Simulation summary

Ba$_3$Zr$_2$MoO$_9$ (C2/m) by r2SCAN+U and HSE06 → frequency of the highest polar LO mode 785 cm-1
dolomite-type SrMg(CO$_3$)$_2$ by r2SCAN → frequency of the highest polar LO mode 1579 cm-1
BaGa$_2$Si$_2$O$_8$ (C2/c) by r2SCAN → frequency of the highest polar LO mode 1100 cm-1
TiV3O9 (Cc) by r2SCAN+U and HSE06 → frequency of the highest polar LO mode 1018 cm-1
Ba$_2$Nb$_2$TeO$_{10}$ (Pbca) by r2SCAN → frequency of the highest polar LO mode 886 cm-1
CuPS$_3$ (C2/m) by r2SCAN → frequency of the highest polar LO mode 592 cm-1
AgIn$_5$Te$_8$ (P$\bar{4}$2m) by r2SCAN and r2SCAN+rVV10 → frequency of the highest polar LO mode 191 cm-1
UV3O10 (P-1) by r2SCAN+U and PBEsol+U → frequency of the highest polar LO mode 1006 cm-1
Cu$_2$ZnSiTe$_2$Se$_2$ (C2) by r2SCAN → frequency of the highest polar LO mode 388 cm-1
caesium bismuth bromide perovskite by r2SCAN and r2SCAN+rVV10 → frequency of the highest polar LO mode 190 cm-1
LiSr$_4$Si$_4$N$_8$F (P4nc) by r2SCAN → frequency of the highest polar LO mode 1116 cm-1
SrMnAsF (P4/nmm) by r2SCAN and HSE06 → frequency of the highest polar LO mode 371 cm-1
MgMo$_2$O$_4$ (Fd$\bar{3}$m) by PBEsol+U → frequency of the highest polar LO mode 653 cm-1
LiSr$_2$ReO$_6$ (I4/m) by r2SCAN → frequency of the highest polar LO mode 763 cm-1
Sr3Fe2O5Br2 (I4/mmm) by r2SCAN+U+rVV10 and HSE06 → frequency of the highest polar LO mode 803 cm-1
Ba$_2$PtF$_6$ (Cmce) by r2SCAN → frequency of the highest polar LO mode 564 cm-1